Q: What does HSE give for a configurationally random alloy of Sn0.5Ge0.5Se (Pnma)?
A: The gap from the valence-band maximum to the Γ-point conduction-band edge is 1.32 eV, the E_c(k ≈ (0, 0.43, 0.1)) − E_VBM is 1.40 eV, the E_c(k ≈ (0, 0.31, 0.23)) − E_VBM is 1.44 eV and the E_c(k ≈ (0, 0, 0.16)) − E_VBM is 1.44 eV.

Task: estimate the r²SCAN result for Fe4P2Ti (P4_2/mnm).
Answer: EFG tensor eigenvalue V_zz for P 1.64 ×10²¹ V/m² and P-site field-gradient asymmetry parameter 0.12

Q: What does GGA-PBEsol give for ordered Mg0.5Cd0.25Zn0.25O (P4mm) ((001)-plane biaxial strain: -4.5%)?
A: The calculated band gap is 0.30 eV.

Q: What does MS1 give for MnMo2V6 (C2/m)?
A: The calculated band gap is 0.00 eV.